DFT results

Zr3Nb2Ga3(11-22) surface in P63/mcm, no. 193; r2SCAN; work function φ 3.8 eV
Y4Fe3Al16 in P4/mmm, no. 123; r2SCAN; average Bader volume per Y atom 15.6 Å3; average Bader volume per Fe atom 27.9 Å3; average Bader volume per Al atom 16.4 Å3